RbNa2LaBr6 (R3)
functional: r2SCAN+rVV10
valence-band separation E<sub>v1</sub> − E<sub>v2</sub>: 0.00 eV

Au<sub>2</sub>CeNa<sub>2</sub>Se<sub>4</sub> (C2/m, No. 12)
functional: r2SCAN meta-GGA
atomic volume: 24.3 Å³/atom